First-principles data

According to PBEsol, Y2Si3 (#2) has a unit cell volume (20 atoms) of 392.2 Å³ and a volume per atom of 19.61 Å³.
According to r2SCAN, NiCoY (#74) has a unit cell volume (Z = 4) of 184.0 Å³.
According to PET-MAD-S 1.6 (machine-learned potential), Y4Sb2Te3 (#215) has a unit cell volume (9 atoms) of 361.1 Å³.
At the LDA level, ZrHfPb2O6 (#123) shows a unit cell volume of 136.9 Å³ and a number of atoms in the cell of 10.
At the r2SCAN level, ZnHf2N (#194) shows a unit cell volume of 124.2 Å³ and a number of atoms in the cell of 8.
According to LDA, V2Ni (I4/mmm) has a unit cell volume of 71.12 Å³, a number of atoms in the cell of 6 and a volume per atom of 11.85 Å³.
According to SevenNet-l3i5 (machine-learned potential), IrRuRh3NiAl6 (Fmmm) has a unit cell volume (96 atoms) of 1284 Å³.
At the r2SCAN level, Li2SrRu2O7 (I4/mmm) shows a unit cell volume of 261.4 Å³ and a number of formula units Z of 2.
According to r²SCAN+rVV10, OsCd8Hg3Te12 (#1) has a unit cell volume of 812.6 Å³, a number of atoms in the cell of 24 and a volume per atom of 33.86 Å³.
According to r2SCAN, Ti13Mo4Pt15N6 (Pm-3m) has a unit cell volume (38 atoms) of 514.5 Å³.
According to r2SCAN, Sn4Pd3IrBa2 (#115) has a unit cell volume (10 atoms) of 241.9 Å³.
At the HSE06 level, PdIrLa2 (#38) shows a unit cell volume (8 atoms) of 196.6 Å³.
At the optB86b-vdW level, K2Pt3SnS6 (R-3m) shows a unit cell volume (hexagonal axes, 36 atoms) of 842.4 Å³.
According to PET-OMat-S (machine-learned potential), AuPd12Ge3 (#123) has a unit cell volume (16 atoms) of 246.4 Å³ and a volume per atom of 15.40 Å³.
According to HSE06, PbSi5C2 (Amm2) has a unit cell volume of 261.8 Å³ and a number of atoms in the cell of 16.
According to r2SCAN, bismutocolumbite (NbBiO4) has a unit cell volume of 336.0 Å³, a number of atoms in the cell of 24 and a volume per atom of 14.00 Å³.
According to r2SCAN, W2Ta (#227) has a unit cell volume (24 atoms) of 414.2 Å³.
According to HSE06, In3AlAs4 (P3m1) has a unit cell volume of 216.2 Å³ and a number of formula units Z of 1.
According to r2SCAN, Sn2NiLi2 (#141) has a unit cell volume (20 atoms) of 359.2 Å³ and a volume per atom of 17.96 Å³.
According to r2SCAN, rippite (NbKSi2O7) has a unit cell volume (44 atoms) of 625.7 Å³.
At the r2SCAN level, Ir2Ti3B2 (#65) shows a unit cell volume (14 atoms) of 169.8 Å³.
According to r2SCAN, VNiOSeBr (#59) has a unit cell volume of 190.2 Å³ and a number of atoms in the cell of 10.
According to r²SCAN+rVV10, ScAg3GaBi3 (P3m1) has a unit cell volume (80 atoms) of 1938 Å³.
At the PBE+D3 level, Cd5Zn3S7Se (R3m) shows a unit cell volume (hexagonal axes) of 1131 Å³ and a number of formula units Z of 3.